DFT results

compound & symmetry & system & functional & remark & result \\
\hline
non-crystalline SbTe9 & - & - & r2SCAN+rVV10 & a learned potential made the glass; this method failed its lab check; its conductivities tend to be low & thermal conductivity at 100 K from Allen-Feldman theory 0.141 W/mK; thermal conductivity at 150 K from Allen-Feldman theory 0.146 W/mK; thermal conductivity at 200 K from Allen-Feldman theory 0.148 W/mK; thermal conductivity at 250 K from Allen-Feldman theory 0.149 W/mK; thermal conductivity at 400 K from Allen-Feldman theory 0.150 W/mK; thermal conductivity at 500 K from Allen-Feldman theory 0.150 W/mK \\
tetragonal AgCl2Rb & P4/nmm & - & PET-OMat-S (machine-learned potential) & - & mean atomic volume 31.2 Å3/atom \\
monoclinic AgBa2In3 & Cm & - & DFT-r2SCAN & - & elastic constant C46 6.2 GPa \\
monoclinic F8PbSr2 & Cm & - & DFT-r2SCAN & - & main component Vzz of the EFG tensor at Sr -6.85 ×10²¹ V/m²; asymmetry parameter η of the Sr EFG tensor 0.36; modulus of the strontium nuclear quadrupole coupling e²Qq/h 50.5 MHz; Sr NQR frequency ν_NQR (highest line) 8.32 MHz; main component Vzz of the EFG tensor at Pb 23.5 ×10²¹ V/m²; asymmetry parameter η of the Pb EFG tensor 0.17 \\
scheelite-type INaO4 & I4_1/a & - & DFT-r2SCAN & - & F_vib including zero-point energy at 50 K 63 meV atom⁻¹; F_vib including zero-point energy at 100 K 61 meV atom⁻¹; F_vib including zero-point energy at 200 K 48 meV atom⁻¹; F_vib including zero-point energy at 298 K 26 meV atom⁻¹; F_vib including zero-point energy at 600 K -75 meV atom⁻¹; F_vib including zero-point energy at 1000 K -264 meV atom⁻¹ \\
gamagarite (Ba2FeHO9V2) & - & - & r2SCAN+U & - & O 2p PDOS per atom integrated over occupied states 5.0; occupied O 2p band center relative to the valence band maximum -1.95 eV; H 1s PDOS per atom integrated over occupied states 0.3; occupied H 1s band center relative to the valence band maximum -5.75 eV \\
tetragonal Nb2NdO8Pr & I-4 & - & DFT-r2SCAN & - & energy offset between the first and second valence bands 0.00 eV \\
VW2Mn5B2 & P4/mbm & - & DFT-r2SCAN & - & main component Vzz of the EFG tensor at B -0.36 ×10²¹ V/m²; asymmetry parameter η of the B EFG tensor 0.42; modulus of the boron nuclear quadrupole coupling e²Qq/h 0.352 MHz; B NQR frequency ν_NQR (highest line) 0.181 MHz \\
Lu2Ir2O7 & Fd-3m & - & DFT-r2SCAN & - & real relative permittivity (n² − k²) at 633 nm 4.1; ε″(633 nm) 0.12 \\
rhombohedral Ba4In2Mg & R-3m & - & DFT-r2SCAN & - & CIELAB lightness 77; a* (CIELAB colour) -5; b* 1; C* (CIELAB color) 5 \\
monoclinic Ba13Mo10Nb6O48 & C2 & - & DFT-PBEsol & - & mean atomic volume 13.3 Å3/atom \\
cubic B3Ba4N6Na & Im-3m & at a temperature of 300 K & DFT-r2SCAN & - & lattice thermal conductivity κL 2.1 W/mK; isotopically pure lattice thermal conductivity 2.2 W/mK; lattice thermal conductivity at a grain size of 100 nm 1.8 W/mK; lattice thermal diffusivity αL 1.2 mm²/s; heat capacity at constant volume (Cv) 1.78 MJ/(m³ K); heat-capacity-weighted anharmonic linewidth (% of frequency) 4.6 \\
monoclinic As2BiP3Y6 & C2/m & - & DFT-r2SCAN & - & ρλ along the worst axis 93.3 ×10⁻¹⁶ Ω m² \\
NiAuSe4 & P2/m & - & DFT-r2SCAN & - & Ni 3d PDOS per atom integrated over occupied states 8.6; band center ε_3d − EF of occupied Ni states -2.74 eV; Au 5d PDOS per atom integrated over occupied states 9.3; band center ε_5d − EF of occupied Au states -4.96 eV; Se 4p PDOS per atom integrated over occupied states 4.3; band center ε_4p − EF of occupied Se states -3.60 eV \\
Hg0.1875Mg0.8125Se0.75Te0.25/CdSe heterojunction (substrate: GaSb(001)) & - & - & HSE06 with spin–orbit coupling & - & conduction band step from the first layer to the second layer -0.669 eV; valence band step from the second layer to the first layer -0.034 eV; calculated energy gap of the first layer 2.091 eV; calculated energy gap of the second layer 1.388 eV \\
monoclinic KO6Rb & C2/m & - & DFT-r2SCAN & - & E_f -0.60 eV atom⁻¹ \\